First-principles data

In1 Na1 Se1 Te1 in No. 160
functional: SG4
unit-cell volume (hexagonal axes, Z = 3): 418.8 Å³
volume per atom: 34.90 Å³

Ag1 Pd4 in No. 166
functional: PBEsol
unit-cell volume (hexagonal axes): 223.7 Å³
number of formula units Z: 3

InGaAl2Se6 in P-3m1
functional: SCAN
unit-cell volume: 241.6 Å³
number of formula units Z: 1

beta-MoB₂ in No. 166
functional: PET-MAD-S 1.6 (machine-learned potential)
unit-cell volume (hexagonal axes, Z = 6): 164.5 Å³

Sn3GeS4Se4 in P-3m1
functional: rev-vdW-DF2
unit-cell volume (12 atoms): 284.5 Å³

Au4 Ga1 In3 O8 in No. 164
functional: PET-MAD-S 1.6 (machine-learned potential)
unit-cell volume: 225.1 Å³
number of formula units Z: 1

Ca2 Fe2 N5 Ta1 in No. 55
functional: r²SCAN
unit-cell volume (Z = 2): 241.6 Å³

CaF2-type PtGa₂
functional: PBE
unit-cell volume (Z = 4): 216.9 Å³

CaSrSi in F-43m
functional: PET-MAD-S 1.6+D3(BJ) (machine-learned potential)
unit-cell volume (Z = 4): 397.2 Å³
volume per atom: 33.10 Å³

NdOs2Al2B in P4/mmm
functional: PBEsol
remark: doubtful
unit-cell volume (6 atoms): 96.81 Å³
volume per atom: 16.14 Å³

As1 Ba3 O4 Ru1 Sc1 in No. 129
functional: r2SCAN+rVV10
unit-cell volume: 372.6 Å³
number of formula units Z: 2

Ca1 Cu2 O3 in No. 59
functional: r²SCAN
unit-cell volume: 146.5 Å³
number of atoms in the cell: 12

Al3 Ga1 N2 P2 in No. 156
functional: r2SCAN+SOC
unit-cell volume: 122.6 Å³
number of formula units Z: 1

Cs3 N8 O8 Sc8 Zr4 in No. 8
functional: r2SCAN+rVV10
unit-cell volume: 874.8 Å³
number of formula units Z: 2

half-Heusler ZrPdPb in F-43m
functional: r²SCAN
unit-cell volume (12 atoms): 266.9 Å³
volume per atom: 22.24 Å³

Cu1 Ga1 Hf1 Pd1 in No. 216
functional: r2SCAN+rVV10
unit-cell volume (16 atoms): 243.9 Å³

Ge1 P1 in No. 160
functional: rVV10
unit-cell volume (hexagonal axes): 271.2 Å³
number of formula units Z: 6
volume per atom: 22.60 Å³

Cu2HgSnSe3S in Cm
functional: PBEsol
unit-cell volume: 374.3 Å³
number of formula units Z: 2

F6 K1 Nb3 O5 in No. 182
functional: r2SCANh
unit-cell volume (30 atoms): 517.2 Å³

CuPt-ordered InAlP₂
functional: PET-MAD-S 1.6 (machine-learned potential)
unit-cell volume (hexagonal axes): 276.3 Å³
number of atoms in the cell: 12
volume per atom: 23.03 Å³

O6 U1 W1 in No. 148
functional: r2SCAN+U
unit-cell volume (hexagonal axes, 24 atoms): 357.1 Å³

C₁₄H₁₈Cu₂Cl₄N₂ in No. 12
functional: HSE06+D3
unit-cell volume: 894.1 Å³
number of atoms in the cell: 80

Ag4 Bi4 S1 Se7 in No. 160
functional: PBEsol
unit-cell volume (hexagonal axes): 1126 Å³
number of atoms in the cell: 48

Ni1 Si2 Ti1 in No. 59
functional: RPBE
unit-cell volume: 110.0 Å³
number of formula units Z: 2
volume per atom: 13.75 Å³

HfZrTi2O8 in P2
functional: PBE
unit-cell volume: 156.1 Å³
number of formula units Z: 1
volume per atom: 13.01 Å³

Te3 Ti1 Zr1 in No. 11
functional: r2SCAN+rVV10
unit-cell volume: 267.3 Å³
number of formula units Z: 2

Mg1 Te3 in No. 229
functional: r²SCAN
unit-cell volume: 238.3 Å³
number of atoms in the cell: 8

low-cristobalite AlPO₄ in No. 20
functional: PBEsol
unit-cell volume: 367.7 Å³
number of formula units Z: 4

NbPd3Zn2 in P4/mmm
functional: GAM
unit-cell volume (Z = 1): 92.84 Å³

Au2 Cs1 H6 Rb1 in No. 119
functional: r2SCAN+D3(BJ)
unit-cell volume: 338.0 Å³
number of atoms in the cell: 20

zinc-blende AlAs in F-43m
functional: PBEsol
unit-cell volume (8 atoms): 182.7 Å³

HfZr3N4 in Pm-3m
functional: r²SCAN
unit-cell volume: 95.52 Å³
number of atoms in the cell: 8